Cs2Ag3Se2Cl (space group R-3m, #166) / DFT-PBE / net magnetic moment: 0.00 μB per formula unit